Calculated properties

- cadmium aluminum telluride (CdAl2Te4) (Pmm2): HSE06 calculated minimum direct energy gap 1.42 eV
- yttrium orthosilicate (11-1) [C2/c]/alumina(0001) [R-3c]: r2SCAN+rVV10 with HSE06 band edges hole barrier from Y2SiO5 into Al2O3 0.02 eV, electron barrier from Al2O3 into Y2SiO5 -1.62 eV
- magnesium tin nitride (Pna2_1): r2SCAN Mg phonon band center 325 1/cm, Sn phonon band center 188 1/cm, N phonon band center 527 1/cm
- Ge7Si25 (P1), (02-3) surface, ending in Ge5Si11 over Ge2Si14, from the bulk band edges: r2SCAN E_vac − E_VBM 5.02 eV
- intermetallic V2FePd5 (P-4m2): MACE-MPA-0 (machine-learned potential) K_0 160 GPa
- C3H5N3O5Sr (Ima2): r2SCAN+rVV10 electron band mass 8.20 m0
- CuV2O10P2 (P2_1/c): r2SCAN+U calculated band gap 0.53 eV
- intermetallic ScPdZnAl (F-43m): r2SCAN G 39.9 GPa, elastic modulus 108 GPa, Poisson's coefficient ν 0.35, theoretical density 6.34 g cm⁻³, K 119 GPa, universal anisotropy factor A_U 1.9
- scandium hafnium zirconium phosphide (ScHf2ZrP4) (P2/m): r2SCAN free-carrier plasma energy without interband screening 5.58 eV, minimum unscreened ħω_p over polarizations 5.38 eV, lowest volume plasmon energy E_p 19.03 eV, solar absorptance of an opaque sample 44 %, luminous transmittance of a 10 nm thick film 45 %, width of the hyperbolic frequency range 0.00 eV
- uranium titanium iodide (UTiI6) (C2/m): HSE06 calculated minimum direct energy gap 1.40 eV
- Ag2TeI4 (I4/m): r2SCAN+rVV10 conduction-band density-of-states effective mass 2.7 m0, N_C (300 K) 1.1e+20 cm⁻³, CB1–CB2 separation 0.20 eV, effective mass of holes 2.1 m0, valence-band density-of-states effective mass 4.7 m0, VB effective density of states at 300 K 2.5e+20 cm⁻³
- intermetallic Zr6TiIn5 (P2/m): r2SCAN highest spin moment in any atom-centred sphere 1.44 Bohr magnetons
- intermetallic NbPt2 (Immm): r2SCAN SC gap 0.071 meV, superconducting London penetration depth 37 nm, coherence length 1400 nm, renormalized Sommerfeld coefficient γ_0(1 + λ_ep) 5.3 mJ/(K² mol of formula units), N(E_F) for both spins 0.53 per eV per atom, ħω_p 6.4 eV
- Fe2InI8 (Cm): r2SCAN+U+rVV10 Fe 3d electron count per atom (filled states) 6.2, occupied Fe 3d band center relative to the valence band maximum -4.83 eV, In 5s electron count per atom (filled states) 1.1, occupied In 5s band center relative to the valence band maximum -5.93 eV, In 5p electron count per atom (filled states) 1.7, I 5p electron count per atom (filled states) 5.3
- calcium lanthanum telluride (CaLa2Te4) (I-42d): r2SCAN+rVV10 B/G ratio 1.86, speed of sound (longitudinal) 3.69 km s⁻¹, transverse wave speed c_T 2.06 km s⁻¹, v_m 2.30 km s⁻¹, Debye characteristic temperature 215 K, glass limit of κ_lat 0.43 W/(m K)
- titanium trisulfide (001) [P2_1/m] with a copper aluminum oxide (11-20) [R-3m] overlayer, lattice match 2: r2SCAN+rVV10 work per unit area to separate the interface into two free surfaces 0.493 J/m2, shortest nearest-neighbor distance across the interface 2.62 Å, interface dipole potential -0.430 eV
- CoHC5O4 (C2/m): r2SCAN VB effective density of states at 300 K 2.2e+20 cm⁻³, valence-band separation E_v1 − E_v2 within the VBM spin channel 0.02 eV, energy distance to the opposite-spin VBM 0.86 eV
- beta-Ga2O3 (C2/m), Cl on O's site next to F on O's site: r2SCAN complex binding energy (positive = bound) for Cl(O)^+ + F(O)^+ → (Cl(O)–F(O))^2+ -0.22 eV
- intermetallic HfCu2Zn (P4/mmm), in the HfIr2Zn lattice: HSEsol+SOC calculated band gap 0.00 eV
- FePSe (P2_1/c): r2SCAN + spin-orbit coupling (remark: The undoped crystal's own electrons and holes change the coefficient by 10 μV/K or more up to 10¹⁸ per cm³ at 300 K, up to 10²⁰ at 600 K and up to 10²⁰ at 900 K, and the second set's often at heavier doping and lower temperature too. Those values, of which some even have their sign reversed, hang on the gap, and on giving electrons and holes the same relaxation time. r2SCAN usually makes a gap too narrow. HSE06 gives these bands a gap of 0.94 eV) undoped Seebeck coefficient along the third-best conducting direction at 300 K 128 μV K⁻¹, undoped Seebeck coefficient along the third-best conducting direction at 600 K 69 μV K⁻¹, undoped Seebeck coefficient along the third-best conducting direction at 900 K -54 μV K⁻¹
- intermetallic La5MgIn6 (Immm): r2SCAN product of resistivity and electron mean free path along the least favourable axis 40.2 ×10⁻¹⁶ Ω m²
- LiCa2C3H (P4/mbm), (100) surface, ending in Ca over C: r2SCAN E_surf 1.42 J/m2
- lithium propionate (P2_1/c): r2SCAN+rVV10 G 7.5 GPa, elastic modulus 19.2 GPa, Poisson's coefficient ν 0.27, theoretical density 1.36 g cm⁻³, K 13.5 GPa, universal anisotropy factor A_U 0.94
- thallium silver telluride (TlAgTe) (Pnma), Tl-site vacancy (V(Tl)), under the most favorable growth conditions for the defect: r2SCAN+rVV10 with HSE06 band edges defect formation energy of the 0 charge state for E_F at the valence band edge 0.70 eV, defect formation energy of the -1 charge state for E_F at the valence band edge 0.71 eV